r2SCAN gives monoclinic AlPt4Si3 in Pm, no. 6 an electrons per atom (filled shells, Pt 5d) of 9.0, a band centre from the Fermi level (filled shells, Pt 5d) of -4.79 eV, an electrons per atom (filled shells, Al 3p) of 2.2, a band centre from the Fermi level (filled shells, Al 3p) of -4.79 eV, an electrons per atom (filled shells, Si 3p) of 2.7 and a band centre from the Fermi level (filled shells, Si 3p) of -5.01 eV.

r2SCAN predicts that double perovskite NbO6Sr2Y has an electrons per atom (filled shells, Y 4d) of 1.2, a band centre from the valence band top (filled shells, Y 4d) of -2.11 eV, an electrons per atom (filled shells, Nb 4d) of 2.5, a band centre from the valence band top (filled shells, Nb 4d) of -3.09 eV, an electrons per atom (filled shells, O 2p) of 5.0 and a band centre from the valence band top (filled shells, O 2p) of -1.49 eV.